{"compound": "scandium sulfide (Sc3S4)", "space_group": "I4/mmm, No. 139", "system": "under biaxial strain of -1.6% in the (100) plane", "method": "DFT (r2SCAN)", "phonon-limited resistivity at 300 K [μΩ cm]": 23}
{"compound": "LaAuAl3", "space_group": "I4mm", "method": "DFT (r2SCAN)", "phonon-limited resistivity at 300 K [μΩ cm]": 15}